DFT (PBEsol) run on TaNbN2 (P-6m2) finished: unit-cell volume = 41.76 Å³, number of atoms in the cell = 4, volume per atom = 10.44 Å³
DFT (PBEsol) run on RuRhPt2Co2Al6 (I4mm) finished: unit-cell volume (24 atoms) = 309.7 Å³
r2SCAN meta-GGA run on rhombohedral Co16Ag3Li13C64O64 (R3m) finished: unit-cell volume (hexagonal axes) = 8318 Å³, number of atoms in the cell = 480
r2SCAN+SOC run on hexagonal Ga3AuPt2Mg3 (P-62m) finished: unit-cell volume (Z = 1) = 155.4 Å³, volume per atom = 17.26 Å³
MACE-MPA-0 (machine-learned potential) run on tetragonal Al2Co3Ta (P4/mmm) finished: unit-cell volume = 75.18 Å³, number of atoms in the cell = 6
r2SCAN+rVV10 run on ZrMoI7 (Cm) finished: unit-cell volume = 1419 Å³, number of formula units Z = 4, volume per atom = 39.41 Å³
rVV10 run on rhombohedral Bi3Se4 (R-3m) finished: unit-cell volume (hexagonal axes) = 635.1 Å³, number of atoms in the cell = 21, volume per atom = 30.24 Å³
r2SCAN meta-GGA run on Cu2GaAlSe4 (I-42m) finished: unit-cell volume = 346.9 Å³, number of atoms in the cell = 16
r2SCAN meta-GGA run on TiNb5Rh4Cu4Al2 (Fmm2) finished: unit-cell volume = 958.8 Å³, number of formula units Z = 4
vdW-DF-C09 run on Ga4Te2SeS (P3m1) finished: unit-cell volume = 214.7 Å³, number of atoms in the cell = 8, volume per atom = 26.84 Å³
PET-OMATPES (a learned potential that was trained on r2SCAN), at its own relaxed structure and not DFT's run on L12 Rh3Sc finished: unit-cell volume (4 atoms) = 59.40 Å³
r2SCAN meta-GGA run on W2MnB2 (P4/mbm) finished: unit-cell volume (10 atoms) = 106.1 Å³